Computed values

Formula, Space group, Theory, Remark, Result
monoclinic TaTe2, C2/m, r2SCAN+rVV10, -, unit-cell volume 480.6 Å³; number of formula units Z 6
AuLi2I, Fm-3m, r2SCAN meta-GGA, -, unit-cell volume (Z = 4) 352.2 Å³
LuCo3, R-3m, "PET-OMATPES (a learned potential that was trained on r2SCAN), at its own relaxed structure and not DFT's", -, unit-cell volume (hexagonal axes) 499.7 Å³; number of atoms in the cell 36; volume per atom 13.88 Å³
WSnCu6S8, P-4m2, r2SCAN meta-GGA, -, unit-cell volume 299.7 Å³; number of formula units Z 1
MgLi4Si, P-3m1, r2SCAN meta-GGA, -, unit-cell volume 198.6 Å³; number of atoms in the cell 12
WGe2SiO8, C2/m, DFT-LDA, -, unit-cell volume (Z = 2) 222.6 Å³
half-Heusler HfIrAs, F-43m, DFT-LDA, -, unit-cell volume (Z = 4) 217.0 Å³
NiCo3Yb2Si4, C222, r2SCAN meta-GGA, -, unit-cell volume 289.8 Å³; number of atoms in the cell 20; volume per atom 14.49 Å³
CoFeZr2Sb2, I-42d, DFT (PBE), -, unit-cell volume (Z = 4) 460.6 Å³
Ta2CrCo3, R-3m, HSE06 hybrid DFT, -, unit-cell volume (hexagonal axes) 225.7 Å³; number of formula units Z 3
HfZrBr4Cl4, P2, DFT-LDA, -, unit-cell volume 273.8 Å³; number of atoms in the cell 10
SnCdPAs, R3m, optB88-vdW, -, unit-cell volume (hexagonal axes) 344.1 Å³; number of atoms in the cell 12; volume per atom 28.68 Å³
InSbTe2S, Cm, PET-OMat-S+D3(BJ) (machine-learned potential), -, unit-cell volume 577.2 Å³; number of atoms in the cell 20; volume per atom 28.86 Å³
RhV7, I4/mmm, SevenNet-0 (machine-learned potential), -, unit-cell volume (Z = 2) 217.0 Å³
Ta5PtB3, Cmcm, DFT (PBE), -, unit-cell volume (36 atoms) 482.8 Å³; volume per atom 13.41 Å³
H4B2O4, P2_1/c, revTPSS, it relaxed far from the starting structure, unit-cell volume (40 atoms) 535.6 Å³; volume per atom 13.39 Å³
CdYb2Sb2, Cmc2_1, r2SCAN+rVV10, -, unit-cell volume (20 atoms) 554.2 Å³; volume per atom 27.71 Å³
Zn6SeTe5, P1, Stillinger-Weber (force field), -, unit-cell volume 328.3 Å³; number of formula units Z 1
η2-CuAl, C2/m, PET-MAD-S 1.6 (machine-learned potential), -, unit-cell volume (20 atoms) 273.7 Å³
Ca2In3Ga2, C2/m, r2SCAN meta-GGA, -, unit-cell volume 341.9 Å³; number of atoms in the cell 14
VTi3C2Sb2, P3m1, r2SCAN meta-GGA, -, unit-cell volume 116.3 Å³; number of formula units Z 1
Zn3MgO4, P-43m, DFT (PBEsol), -, unit-cell volume 94.31 Å³; number of formula units Z 1; volume per atom 11.79 Å³
GeSiO4, C222_1, r2SCAN meta-GGA, -, unit-cell volume 344.6 Å³; number of atoms in the cell 24; volume per atom 14.36 Å³
CsCl-type PdCa, Pm-3m, r2SCAN+rVV10, -, unit-cell volume 42.26 Å³; number of formula units Z 1
WCu4O5, Pma2, r2SCAN meta-GGA, -, unit-cell volume 259.6 Å³; number of atoms in the cell 20; volume per atom 12.98 Å³
cubic perovskite NbLiO3, -, PET-OMat-S (machine-learned potential), -, unit-cell volume 63.43 Å³; number of atoms in the cell 5; volume per atom 12.69 Å³
Nb2O, P-31m, r2SCAN meta-GGA, -, unit-cell volume (Z = 3) 122.9 Å³; volume per atom 13.66 Å³
OsHf, Pm-3m, PET-OMAD-S (machine-learned potential), -, unit-cell volume 33.51 Å³; number of atoms in the cell 2
TaW3Se8, P-6m2, r2SCAN+rVV10, -, unit-cell volume 253.7 Å³; number of formula units Z 1; volume per atom 21.14 Å³
PtRb2F6, Fm-3m, r2SCAN meta-GGA, -, unit-cell volume 625.2 Å³; number of atoms in the cell 36; volume per atom 17.37 Å³
SnIr2U2, P4/mbm, MACE-MPA-0 (machine-learned potential), -, unit-cell volume (10 atoms) 209.4 Å³
In3BNP3, Cm, MACE-MPA-0 (machine-learned potential), -, unit-cell volume 323.6 Å³; number of atoms in the cell 16